First-principles data

HSEsol gives Ca3TeSeS (Imm2) a formation energy per atom of -2.12 eV per atom.

HSE06 predicts that tetragonal Zn₃CdO₄ (No. 115) (remark: doubtful: it includes the strain energy of another functional's geometry) has a formation energy per atom of -1.40 eV per atom.

r2SCAN predicts that orthorhombic Al₅Ti (No. 65) has a formation energy per atom of -0.21 eV per atom.

HSE06 predicts that CaAuBi (P63mc) (remark: doubtful: it includes the strain energy of another functional's geometry) has a formation energy per atom of -0.74 eV per atom.

r2SCAN+rVV10 gives triclinic C₅H₈LiNO₄ (No. 1) a formation energy per atom of -0.74 eV per atom.

r2SCAN-L predicts that cubic Zn₂Mg₆N (No. 225) has a formation energy per atom of -0.25 eV per atom.

r2SCAN gives 6H-perovskite Ir₂LaBa₃O₉ a formation energy per atom of -2.31 eV per atom.

LDA predicts that TiNi4S4 (I-42m) has a formation energy per atom of -0.75 eV per atom.

rVV10 gives rhombohedral NiPt₃O₈ (No. 166) a formation energy per atom of -0.65 eV per atom.

r2SCAN gives BaAg2In3 (C2/m) a formation energy per atom of -0.35 eV per atom.

r2SCAN predicts that hexagonal PrHS (No. 194) has a formation energy per atom of -1.75 eV per atom.

PET-OMat-S (machine-learned potential) gives triclinic CdZnGe₂As₄ (No. 1) a formation energy per atom of -0.11 eV per atom.